r²SCAN + SOC gives triclinic C16H38Br2N2O2 [P-1] a spin splitting of the valence band of 0.00 meV, a VB spin-splitting coefficient α of 0.00 eV Å, a SOC-induced conduction-band spin splitting of 0.00 meV and a coefficient α of the linear-in-k spin splitting in the conduction band of 0.00 eV Å.
r²SCAN + SOC predicts that orthorhombic Ba2CeS5Zn [Cmc2_1] has a spin splitting of the valence band of 0.00 meV and a SOC-induced conduction-band spin splitting of 1 meV.
r²SCAN + SOC predicts that orthorhombic PSY [Pnma] has a spin splitting of the valence band of 0.00 meV, a VB spin-splitting coefficient α of 0.00 eV Å, a SOC-induced conduction-band spin splitting of 0.00 meV and a coefficient α of the linear-in-k spin splitting in the conduction band of 0.00 eV Å.
r²SCAN + SOC gives Cs2NaLuAt6 [Fm-3m] a spin splitting of the valence band of 0.00 meV, a VB spin-splitting coefficient α of 0.00 eV Å, a SOC-induced conduction-band spin splitting of 0.00 meV and a coefficient α of the linear-in-k spin splitting in the conduction band of 0.00 eV Å.
r²SCAN + SOC gives rhombohedral AuCs3S2 [R-3c] a spin splitting of the valence band of 0.00 meV, a VB spin-splitting coefficient α of 0.00 eV Å, a SOC-induced conduction-band spin splitting of 0.00 meV and a coefficient α of the linear-in-k spin splitting in the conduction band of 0.00 eV Å.
r²SCAN + SOC gives Cs2CdP2O7 [Pnma] a spin splitting of the valence band of 0.00 meV, a VB spin-splitting coefficient α of 0.00 eV Å, a SOC-induced conduction-band spin splitting of 0.00 meV and a coefficient α of the linear-in-k spin splitting in the conduction band of 0.00 eV Å.
r²SCAN + SOC gives monoclinic NaO6P2Tl [C2/c] a spin splitting of the valence band of 0.00 meV, a VB spin-splitting coefficient α of 0.00 eV Å, a SOC-induced conduction-band spin splitting of 0.00 meV and a coefficient α of the linear-in-k spin splitting in the conduction band of 0.00 eV Å.
r²SCAN + SOC gives tetragonal H4K5NS17Sn5Zn4 [I-4m2] a spin splitting of the valence band of 0.00 meV and a SOC-induced conduction-band spin splitting of 0.00 meV.
r²SCAN + SOC predicts that MgTaIrZn [F-43m] has a spin splitting of the valence band of 14 meV, a VB spin-splitting coefficient α of 0.29 eV Å, a SOC-induced conduction-band spin splitting of 0.00 meV and a coefficient α of the linear-in-k spin splitting in the conduction band of 0.16 eV Å.
r²SCAN + SOC gives monoclinic ClHg2P3 [C2/c] a spin splitting of the valence band of 0.00 meV, a VB spin-splitting coefficient α of 0.00 eV Å, a SOC-induced conduction-band spin splitting of 0.00 meV and a coefficient α of the linear-in-k spin splitting in the conduction band of 0.00 eV Å.
r²SCAN + SOC gives SrCuScS3 [P21/m] a spin splitting of the valence band of 0.00 meV, a VB spin-splitting coefficient α of 0.00 eV Å, a SOC-induced conduction-band spin splitting of 0.00 meV and a coefficient α of the linear-in-k spin splitting in the conduction band of 0.00 eV Å.
r²SCAN + SOC predicts that monoclinic Ge4S3Se [Pm] has a spin splitting of the valence band of 32 meV and a SOC-induced conduction-band spin splitting of 1 meV.